PBEsol run on Fe2P-type Pt2Ge finished: cell volume V = 136.9 Å³, number of formula units Z = 3
PBEsol run on Ca-Pd-Ga compound CaPd2Ga3 [P6/mmm] finished: unit cell volume = 104.3 Å³, number of atoms in the cell = 6, volume per atom = 17.39 Å³
PBEsol run on SnInCuNiCo2Ti2 [Pmm2] finished: conventional cell volume = 110.9 Å³, number of formula units Z = 1, volume per atom = 13.86 Å³
PBEsol run on tantalum niobium sulfide TaNb5S6 [P-31m] finished: cell volume V = 181.1 Å³, number of atoms in the cell = 12
r2SCAN+SOC run on Sc-Hf-Au compound ScHfAu4 [P4/mmm] finished: cell volume V = 109.0 Å³, number of formula units Z = 1
MACE-MPA-0 (machine-learned potential) run on Au-Al compound Au3Al [R-3m] finished: unit cell volume (hexagonal axes, 12 atoms) = 213.8 Å³, volume per atom = 17.82 Å³
r2SCAN run on calcium bismuth tantalum oxide Ca2BiTaO6 [R-3] finished: unit cell volume (hexagonal axes) = 421.8 Å³, number of formula units Z = 3
HSE06 run on La-Rh-Hg compound La2Rh3Hg [R-3m] finished: unit cell volume (hexagonal axes, Z = 3) = 361.8 Å³